Calculated properties

With rev-vdW-DF2, we obtain for TiSnSe4 in C2/m a density of states within about 0.4 eV of the Fermi level of 0.405 states/eV per atom.
With MS1, we obtain for the neutral Zr_V defect in Ni3VZr2 in R-3m (24-atom supercell) a density of states within about 0.4 eV of the Fermi level of 1.129 states/eV per atom.
With MS-B86bl, we obtain for CuCo3 in Pmmn a density of states within about 0.4 eV of the Fermi level of 0.731 states/eV per atom, a spin polarisation near the Fermi level of -59.96 % and a largest spin moment on one atom of 1.808 μB.
With r2SCAN+SOC, we obtain for the Sn_Ti defect (site 2 of 2) in Ni3Ti-type Pt3Ti (1 in every 8 substituted) (remark: doubtful: the average over energy may be far from the value at the Fermi level itself, and can even change the other way) a density of states within about 0.4 eV of the Fermi level of 0.464 states/eV per atom.
With OFR2, we obtain for W4Al in I4/m a density of states within about 0.4 eV of the Fermi level of 0.480 states/eV per atom.
Calculations on VMo2PtSe8 in P2/m with LDA yield a density of states within about 0.4 eV of the Fermi level of 0.618 states/eV per atom, a spin polarisation near the Fermi level of 26.63 % and a largest spin moment on one atom of 1.278 μB.
Calculations on the Si_Se defect (site 4 of 4) in NbSe2 in P-6m2 (1 in every 24 substituted) with r2SCAN+D3(BJ) yield a density of states within about 0.4 eV of the Fermi level of 0.701 states/eV per atom.
Calculations on the Ti_Cu defect in khatyrkite (CuAl2) (doped with 25% titanium) with HSE06 yield a density of states within about 0.4 eV of the Fermi level of 0.330 states/eV per atom.
With PBEsol, we obtain for the neutral Ir_B defect in CuIrB in Fdd2 (24-atom supercell) a density of states within about 0.4 eV of the Fermi level of 0.431 states/eV per atom.
Calculations on Sn4Mn in Fmmm with optPBE-vdW yield a density of states within about 0.4 eV of the Fermi level of 0.591 states/eV per atom and a largest spin moment on one atom of 2.441 μB.
With PBEsol, we obtain for the Pd_Ga defect in GaMo2C MAX phase in P63/mmc (1 in every 8 substituted) a density of states within about 0.4 eV of the Fermi level of 0.593 states/eV per atom.
Calculations on CdAl7Ir2Ba2 in P2/m with HSE06 yield a density of states within about 0.4 eV of the Fermi level of 0.352 states/eV per atom.